Simulation summary

Th3B2C3 (P2/m) by DFT (r2SCAN) → D(E_F) with spin-orbit interaction 0.27 per eV per atom
LaAu4Ge (Cmcm) by DFT (r2SCAN) → Re(ε) at 633 nm -4.8, imaginary part of the dielectric function at 633 nm 19